DFT results

Eliashberg theory (on r²SCAN's linear response, with PBEsol's spin-orbit correction) predicts that magnesium platinum silicide (MgPt5Si) (space group P4/mmm) has a γ (r2SCAN, with SOC correction if any) of 12.62 mJ/(mol K²), a superconducting transition temperature from anisotropic Eliashberg theory in r2SCAN, including any correction for spin-orbit coupling of 0.0 K, an electron-phonon coupling strength of 0.34, a superconducting transition temperature from isotropic Eliashberg theory of 0.0 K, an electron–phonon coupling constant times mean square phonon energy (r2SCAN, including any spin–orbit correction) of 88 meV² and an α²F-weighted log-average phonon energy from r2SCAN, including any correction for SOC of 12.4 meV.
DD-RSH-CAM predicts that H_i in chalcopyrite BeP2Sn has a transition level (+1/-1) above E_v of 1.20 eV and a transition level (+1/-1) below E_c of 0.50 eV.
r²SCAN with spin–orbit coupling predicts that holes in Dy2O2(SO4) (space group C2/c) has a maximum power factor per unit relaxation time (PF/τ) at room temperature of 39 ×10¹⁰ W/(m K² s), a maximum power factor per unit relaxation time (PF/τ) at 600 K of 50 ×10¹⁰ W/(m K² s) and a maximum power factor per unit relaxation time (PF/τ) at 900 K of 48 ×10¹⁰ W/(m K² s).
r²SCAN predicts that barium strontium oxide (Ba2SrO3) (space group P-3m1) has an energy above the convex hull of 21 meV atom⁻¹, a cohesion energy of 5.21 eV/atom and a mass per unit volume of 5.72 g cm⁻³.
PBEsol predicts that intermetallic La3Hg13 (space group Amm2) has a total magnetic moment per atom of 0.00 μ_B/atom.
r²SCAN with HSE06 band edges predicts that Ag_Sr in AgAsO4Sr (space group Cmcm) (in equilibrium with the host's decomposition products) (remark: further charges may be stable) has a defect formation energy at the valence band maximum (q = 0) of 0.38 eV and a defect formation energy at the valence band maximum (q = -1) of 1.75 eV.
r²SCAN with HSE06 band edges gives Sc on Y's site in Y3ScO6 (space group Ia-3) (in the growth that favours it most) a defect formation energy at the valence band maximum (q = -1) of 5.34 eV and a defect formation energy at the valence band maximum (q = -2) of 10.74 eV.
r²SCAN gives nickel boride (Ni32B) (space group Pm-3m) (NSP calculation) a V/N of 10.3 A^3/atom.
r²SCAN gives RbUO2(NO3)3 (space group R-3c) an average Rb vibrational frequency ω_av of 65 cm⁻¹, an average U vibrational frequency ω_av of 136 cm⁻¹, an average N vibrational frequency ω_av of 927 cm⁻¹ and an average O vibrational frequency ω_av of 463 cm⁻¹.
r²SCAN gives magnesium hafnium oxide (MgHfO3) (space group R-3) a self-trapping energy E_ST of a hole of 0.81 eV, a separation between the STH level and the top of the valence band of 2.12 eV and an O-centered hole polaron level depth of 2.12 eV.
r²SCAN+rVV10 predicts that P42/nmc ZrO2(101) on monolayer SnS2 (remark: it rests on a soft mode; an idealized interface; this method failed its lab check) has an ion-relaxed inverse interfacial capacitance C_i⁻¹ of 3.7 m²/F and a ΔEOT (relaxed ions) of 1.3 Å.
HSE06 predicts that Ag3BrF5 (space group C2/m) has a max. abs. magnetic moment per Ag atom (within atomic spheres) of 0.56 μ_B and a max. abs. magnetic moment per F atom (within atomic spheres) of 0.14 μ_B.
PBEsol with spin–orbit coupling predicts that MgZn2-type Re2Sc has a ρ (I ∥ a) at room temperature of 40 μΩ·cm and a resistivity ρ_c at room temperature of 37 μΩ·cm.
r²SCAN0 gives silver zinc tin sulfide (Ag2ZnSnS4) (space group I-42m) a theoretical minimum direct energy gap of 2.313 eV.
r²SCAN+rVV10 shifted to the HSE06 gap predicts that potassium iodide (KI2) (space group I4/mmm) has a refractive index in the long-wavelength limit of 2.44, an electronic dielectric constant of 5.94, a birefringence in the long-wavelength limit of 1.645, a double refraction for 589 nm light of 5.886, a lowest photon energy with direct absorption coefficient α_dir ≥ 1 μm⁻¹ of 2.09 eV and a theoretical excess of the optical onset over the energy gap of 0.10 eV.
r²SCAN+U gives Ti2VO5 (space group C2/c) a single-axis rms displacement u_rms (Ti, 0 K) of 0.040 Å, a single-axis rms displacement u_rms (V, 0 K) of 0.039 Å and a single-axis rms displacement u_rms (O, 0 K) of 0.054 Å.